Simulation summary

According to r2SCAN, Rh2Pt8Ag in C2/m has a unit cell volume of 334.4 Å³ and a number of atoms in the cell of 22.
According to GFN1-xTB (tight binding), InGa3P4 in #156 has a unit cell volume of 185.2 Å³ and a number of atoms in the cell of 8.
At the LDA level, Li3CoO4 in Cmmm (remark: not the ground state) shows a unit cell volume of 120.7 Å³ and a number of atoms in the cell of 16.
At the r2SCAN level, hexagonal Li2O2 in #194 shows a unit cell volume (Z = 2) of 63.68 Å³.
According to r2SCAN, Pd2AuCuSn4 in #164 has a unit cell volume of 162.4 Å³ and a number of atoms in the cell of 8.
According to r2SCANh, NaBa31Ti7PN32 in #1 has a unit cell volume (Z = 1) of 1503 Å³.
According to PBE, ScAu2 in #139 has a unit cell volume of 111.5 Å³ and a number of formula units Z of 2.
According to r2SCAN, Na12V4O15(O2) in #6 has a unit cell volume of 473.6 Å³, a number of formula units Z of 1 and a volume per atom of 14.35 Å³.
At the HSE06+D3 level, Hf5Se2S13 in #11 shows a unit cell volume of 792.8 Å³ and a number of formula units Z of 2.
According to r2SCAN+rVV10, Sn3Sb2Te6 in #166 has a unit cell volume (hexagonal axes) of 1067 Å³ and a number of atoms in the cell of 33.
At the PET-MAD-S 1.6 (machine-learned potential) level, TaNbC2 in #123 shows a unit cell volume of 44.80 Å³ and a number of formula units Z of 1.
At the PBEsol level, PbNi2O3 in #65 (remark: doubtful) shows a unit cell volume of 159.7 Å³ and a number of atoms in the cell of 12.
At the PBEsol level, Pb3CdSnTe5 in #160 shows a unit cell volume (hexagonal axes) of 947.5 Å³ and a number of atoms in the cell of 30.
According to r2SCAN+rVV10, CaICl in #31 has a unit cell volume (Z = 2) of 199.1 Å³ and a volume per atom of 33.19 Å³.
At the rev-vdW-DF2 level, TiBNP in #187 shows a unit cell volume of 48.50 Å³, a number of atoms in the cell of 4 and a volume per atom of 12.12 Å³.
At the PBEsol level, CaPdAu in Imma shows a unit cell volume (12 atoms) of 232.7 Å³.
According to r2SCAN, MgSc2HfN4 in #10 has a unit cell volume (8 atoms) of 90.00 Å³.
According to rVV10, Ge2SnN4 in R3m has a unit cell volume (hexagonal axes, Z = 6) of 497.2 Å³.
At the r2SCAN-L level, Tl2Hg3S4 in #15 shows a unit cell volume of 988.6 Å³ and a number of atoms in the cell of 36.
According to LDA, In3AlAs4 in #156 has a unit cell volume of 209.3 Å³, a number of atoms in the cell of 8 and a volume per atom of 26.16 Å³.
At the PBEsol level, MgGaAlS3Se in #8 shows a unit cell volume (28 atoms) of 631.6 Å³.
At the r2SCAN+rVV10 level, InSnPS in #156 shows a unit cell volume (Z = 1) of 109.3 Å³ and a volume per atom of 27.33 Å³.
At the PBE level, AgPbTe2 in #166 shows a unit cell volume (hexagonal axes) of 354.7 Å³ and a number of formula units Z of 3.
According to revPBE, zinc-blende GaN in #216 has a unit cell volume of 98.78 Å³, a number of atoms in the cell of 8 and a volume per atom of 12.35 Å³.
At the r2SCAN level, WTa2 in #164 shows a unit cell volume (Z = 1) of 51.64 Å³.
According to SevenNet-l3i5 (machine-learned potential), WO3 in Pm-3m has a unit cell volume (Z = 1) of 57.62 Å³.
At the r2SCAN level, Ca2Mg2PtAs3 in P63/mmc shows a unit cell volume of 359.2 Å³ and a number of formula units Z of 2.
According to r2SCAN+rVV10, Li2Pb3Br8 in #12 has a unit cell volume (Z = 2) of 840.8 Å³ and a volume per atom of 32.34 Å³.
At the r2SCAN level, CsGa3Ge3Te2 in #38 shows a unit cell volume of 523.8 Å³, a number of formula units Z of 2 and a volume per atom of 29.10 Å³.
According to r2SCAN+D3, 1T-HfSe2 in #164 has a unit cell volume of 75.66 Å³ and a number of formula units Z of 1.
At the r2SCAN level, TiCuSn in P63mc shows a unit cell volume of 100.7 Å³, a number of formula units Z of 2 and a volume per atom of 16.79 Å³.
According to rVV10, HgPbS2 in #115 has a unit cell volume (4 atoms) of 127.0 Å³.